First-principles data

AlBP2 (R3m, #160), +1% uniaxial deformation along [0001] by PET-OMat-S (machine-learned potential) → lowest zone-center optical phonon frequency (negative if imaginary) 154.2 cm^-1, κ_l,avg (300 K) 60.74 W/m·K, κ_ph(300 K) perpendicular to the c axis 57.70 W/m·K, c-axis κ_lat at 300 K 66.82 W/m·K, isotropic average of the lattice thermal conductivity tensor at 300 K in the absence of isotopic disorder 61.51 W/m·K
Nb2Mo2CN2 (Imm2, #44) by PET-MAD-S 1.6 (machine-learned potential) → lowest zone-center optical phonon frequency (negative if imaginary) -140.8 cm^-1
Mg2PN3 (Cmc2_1, #36), +1% isotropic strain within the (100) plane by DFT-PBEsol → lowest zone-center optical phonon frequency (negative if imaginary) 224.2 cm^-1, mean clamped-ion dielectric constant 4.316, n_avg (long-wavelength limit, mean over directions) 2.077
In3GaSe2S2 (R3m, #160) by HSE06+D3(BJ) → lowest zone-center optical phonon frequency (negative if imaginary) 23.58 cm^-1